DFT results

amorphous Ge0.17As0.18Sb0.09Se0.56 | r2SCAN with HSE06's shift (remark: a learned potential made the glass; this method failed a lab check: Tauc gap, between like materials) | calculated Tauc band gap 1.405 eV
Ba2ZnN2 [I4/mmm] | r2SCAN | average net Bader charge per Ba atom 1.38 e | average net Bader charge per Zn atom 0.54 e | average net Bader charge per N atom -1.65 e